Ba2ZrTiN4 (P4mm), electrons by HSE06+SOC → thermopower S with 1e+18 carriers/cm³ at 900 K -560 μV K⁻¹, thermopower S with 1e+19 carriers/cm³ at 900 K -362 μV K⁻¹, thermopower S with 1e+20 carriers/cm³ at 900 K -166 μV K⁻¹